DFT results

## Mn$_2$CuO$_5$ (Cc)
r²SCAN+U results
bulk elastic modulus: 189 GPa

## Cr$_3$Mg$_2$YS$_8$ (R$\bar{3}$m)
r²SCAN results
bulk elastic modulus: 78 GPa

## Au2Zn5 (C2/c)
r²SCAN results
bulk elastic modulus: 103 GPa

## YZr2Ni3InBi2 (Imm2)
r²SCAN+rVV10 results
bulk elastic modulus: 110 GPa

## CuZr (P4/nmm)
r²SCAN results
bulk elastic modulus: 123 GPa
measured: CuZr (amorphous): bulk modulus = 121.5 GPa (ultrasonic velocity)

## Cu$_2$La$_2$O$_5$ (P$\bar{1}$)
r²SCAN results
bulk elastic modulus: 145 GPa

## cubic Laves phase Zn$_2$Hf
r²SCAN results
bulk elastic modulus: 122 GPa

## Mo$_2$Ti$_3$C$_3$N$_2$ (R$\bar{3}$m)
r²SCAN results
bulk elastic modulus: 317 GPa